DFT results

[DFT (r2SCAN)] Li12Ag6In(10-11) slab (R-3, no. 148): surface formation energy = 0.7 J/m²
[DFT (r2SCAN)] NaNb3N4(01-12) slab (P-3m1, no. 164): surface formation energy = 1.3 J/m²
[DFT (r2SCAN)] cubic perovskite barium bismuthate(310) slab (remark: perhaps lowered by a distortion): surface formation energy = 0.6 J/m²
[DFT (r2SCAN)] BaSrCaH4Br2 (P4/nmm), (103) surface: surface formation energy = 0.3 J/m²